Simulation summary

PET-OMat-S (machine-learned potential) run on VRe (Imma) finished: cell volume = 112.7 Å³, number of formula units Z = 4
DFT (LDA) run on ordered Si0.75Ge0.25N (#6) finished: cell volume (8 atoms) = 101.0 Å³
DFT (PBEsol) run on Sc2HfC2 (Immm) finished: cell volume = 149.3 Å³, number of formula units Z = 2, volume per atom = 14.93 Å³
DFT (PBEsol) run on CrMoSi2 (#4) finished: cell volume = 105.0 Å³, number of formula units Z = 2